## BeCdP2Se in P2_1/c, no. 14
PBE results
conventional cell volume (20 atoms): 412.4 Å³

## Cu3GeO4 in Pmn2_1, no. 31
r²SCAN results
conventional cell volume (16 atoms): 184.3 Å³
volume per atom: 11.52 Å³

## LaRuGe in P4/nmm, no. 129
PBEsol results
conventional cell volume: 128.4 Å³
number of atoms in the cell: 6

## Rb3SeF in Pm-3m
r2SCAN+rVV10 results
conventional cell volume: 151.0 Å³
number of atoms in the cell: 5

## Ti3CrAl2C2 in P3m1
SevenNet-0 (machine-learned potential) results
conventional cell volume: 105.5 Å³
number of atoms in the cell: 8

## Zr5Co4Ni in P4/mmm, no. 123
r²SCAN results
conventional cell volume (10 atoms): 164.9 Å³

## Gd8OsTa7O32 in C2, no. 5
r²SCAN results
conventional cell volume (Z = 2): 1213 Å³

## RaN2 in C2/c, no. 15
HSE06 results
conventional cell volume: 242.2 Å³
number of atoms in the cell: 12
volume per atom: 20.18 Å³

## CuV2Te2O10 in P-1, no. 2
r2SCAN+U results
conventional cell volume (Z = 1): 178.8 Å³

## SnGe3Te4 in Pm, no. 6
PBEsol results
conventional cell volume (8 atoms): 221.2 Å³

## Cs2CuBrCl6 in I4/mmm, no. 139
PBEsol results
conventional cell volume (Z = 2): 582.1 Å³
volume per atom: 29.10 Å³

## rhabdophane-type YPO4
r²SCAN results
conventional cell volume: 255.8 Å³
number of formula units Z: 3
volume per atom: 14.21 Å³

## CrBr2 in Pnnm
r2SCAN+U+rVV10 results
conventional cell volume: 160.6 Å³
number of atoms in the cell: 6
volume per atom: 26.77 Å³

## AlGa3O6 in R3, no. 146
MACE-MPA-0 (machine-learned potential) results
conventional cell volume (hexagonal axes): 289.0 Å³
number of atoms in the cell: 30
volume per atom: 9.634 Å³

## Zr2Ru5ZnB2 in P4/mbm, no. 127
r²SCAN results
conventional cell volume (Z = 2): 266.0 Å³
volume per atom: 13.30 Å³

## Sr5Al5Si3H2 in R3m, no. 160
PBEsol results
conventional cell volume (hexagonal axes): 1047 Å³
number of formula units Z: 3
volume per atom: 23.27 Å³